Computed values

## Th [Fm-3m, No. 225]
DFT-r2SCAN results
root mean square Fermi speed: 0.73 ×10⁶ m/s
coupling weighted logarithmic mean phonon energy: 8.5 meV
coupling weighted root mean square phonon energy: 9.4 meV
lambda times mean square phonon energy: 54 meV²
phonon energy below which half of lambda lies: 8.5 meV
highest phonon energy: 14 meV

## Ca4Ir7Sb6 [Im-3m]
PBEsol + spin-orbit coupling results
root mean square Fermi speed: 0.23 ×10⁶ m/s
coupling weighted logarithmic mean phonon energy: 13 meV
coupling weighted root mean square phonon energy: 15 meV
lambda times mean square phonon energy: 91 meV²
phonon energy below which half of lambda lies: 13 meV
highest phonon energy: 31 meV

## NiAs-type NiPo
DFT-r2SCAN results
root mean square Fermi speed: 0.69 ×10⁶ m/s
coupling weighted logarithmic mean phonon energy: 11 meV
coupling weighted root mean square phonon energy: 13 meV
lambda times mean square phonon energy: 72 meV²
phonon energy below which half of lambda lies: 12 meV
highest phonon energy: 22 meV

## Pt7Sb [Fm-3m, No. 225]
PBEsol + spin-orbit coupling results
root mean square Fermi speed: 0.23 ×10⁶ m/s
coupling weighted logarithmic mean phonon energy: 9.0 meV
coupling weighted root mean square phonon energy: 11 meV
lambda times mean square phonon energy: 56 meV²
phonon energy below which half of lambda lies: 9.6 meV
highest phonon energy: 23 meV

## rock-salt SnAs
PBEsol + spin-orbit coupling results
root mean square Fermi speed: 1.48 ×10⁶ m/s
coupling weighted logarithmic mean phonon energy: 14 meV
coupling weighted root mean square phonon energy: 15 meV
lambda times mean square phonon energy: 100 meV²
phonon energy below which half of lambda lies: 16 meV
highest phonon energy: 20 meV

## MgTa3Ru4 [I4/mmm, No. 139]
PBEsol + spin-orbit coupling results
root mean square Fermi speed: 0.36 ×10⁶ m/s
coupling weighted logarithmic mean phonon energy: 18 meV
coupling weighted root mean square phonon energy: 19 meV
lambda times mean square phonon energy: 150 meV²
phonon energy below which half of lambda lies: 19 meV
highest phonon energy: 42 meV